Simulation summary

r2SCAN+rVV10 run on amorphous In37Sn36Zn27 oxide (remark: a learned potential made the glass) finished: dielectric constant (electronic part) = 4.40, relative permittivity ε_r (static) = 15.1
r2SCAN+rVV10 run on non-crystalline HfO2-ZrO2-SiO2 (molar ratio 67:20:13) (remark: a learned potential made the glass) finished: dielectric constant (electronic part) = 4.18, relative permittivity ε_r (static) = 17.8
r2SCAN+rVV10 run on amorphous Si81Sr19 oxynitride with 38% N (remark: a learned potential made the glass) finished: dielectric constant (electronic part) = 3.01, relative permittivity ε_r (static) = 7.81
r2SCAN+rVV10 run on amorphous Hf62Si27Zr11 oxide (remark: a learned potential made the glass) finished: dielectric constant (electronic part) = 3.77, relative permittivity ε_r (static) = 14.7
r2SCAN+rVV10 run on non-crystalline Ge39Te32Se29 (remark: a learned potential made the glass) finished: dielectric constant (electronic part) = 11.4, relative permittivity ε_r (static) = 18.3
r2SCAN+rVV10 run on amorphous Hf51Al49 oxide (remark: a learned potential made the glass) finished: dielectric constant (electronic part) = 3.76, relative permittivity ε_r (static) = 14.9
r2SCAN+rVV10 run on non-crystalline B35H28Si37 (2.081 g/cm3) (remark: a learned potential made the glass) finished: dielectric constant (electronic part) = 13.7, relative permittivity ε_r (static) = 16.9
r2SCAN+rVV10 run on non-crystalline SiO2–B2O3–P2O5 (66.7 mol% SiO2, 23.3 mol% B2O3, 10 mol% P2O5) (remark: a learned potential made the glass) finished: dielectric constant (electronic part) = 2.19, relative permittivity ε_r (static) = 3.99
r2SCAN+rVV10 run on non-crystalline Ta2O5-ZrO2 (molar ratio 85.2:14.8) (remark: a learned potential made the glass) finished: dielectric constant (electronic part) = 4.41, relative permittivity ε_r (static) = 21.5
r2SCAN+rVV10 run on non-crystalline HfO2–SiO2–BaO–TiO2 (50 mol% HfO2, 24 mol% SiO2, 15 mol% BaO, 11 mol% TiO2) (remark: a learned potential made the glass) finished: dielectric constant (electronic part) = 3.55, relative permittivity ε_r (static) = 15.2
r2SCAN+rVV10 run on non-crystalline Se53S26Ge13Te8 (remark: a learned potential made the glass) finished: dielectric constant (electronic part) = 6.39, relative permittivity ε_r (static) = 8.38
r2SCAN+rVV10 run on non-crystalline H33N23Si44 (2.417 g/cm3) (remark: a learned potential made the glass) finished: dielectric constant (electronic part) = 8.05, relative permittivity ε_r (static) = 11.9
r2SCAN+rVV10 run on non-crystalline In2O3-ZnO-Ga2O3 (39.6 mol% In2O3 and 4.3 mol% Ga2O3, balance ZnO) (remark: a learned potential made the glass) finished: dielectric constant (electronic part) = 4.46, relative permittivity ε_r (static) = 14.2
r2SCAN+rVV10 run on non-crystalline Al2O3-La2O3 (molar ratio 85:15) (remark: a learned potential made the glass) finished: dielectric constant (electronic part) = 3.03, relative permittivity ε_r (static) = 11.0
r2SCAN+rVV10 run on non-crystalline Se71Ge20S9 (remark: a learned potential made the glass) finished: dielectric constant (electronic part) = 6.23, relative permittivity ε_r (static) = 7.75
r2SCAN+rVV10 run on non-crystalline ZnO–Ga2O3 (85.1 mol% ZnO, 14.9 mol% Ga2O3) (remark: a learned potential made the glass) finished: dielectric constant (electronic part) = 4.00, relative permittivity ε_r (static) = 12.8